First-principles data

[AMSET without the carriers' screening of phonons (r2SCAN's bands fitted to HSE06's, with spin-orbit coupling)] barium aluminum antimonide Ba3Al2Sb4 (C2/c), temperature: 900, bands: hse06, carriers: holes, doping: 19: mobility of holes at 900 K by AMSET = 13 cm²/(V s), mobility of holes at 900 K by AMSET along the second-best axis = 8 cm²/(V s), share of polar phonons in the pure crystal's scattering of holes at 900 K = 97 %, rate at which polar phonons scatter holes in the pure crystal at 900 K = 250.2 per ps, mobility with 10¹⁹ holes per cm³ at 900 K by AMSET = 12 cm²/(V s), conductivity with 10¹⁹ holes per cm³ at 900 K by AMSET = 20 S/cm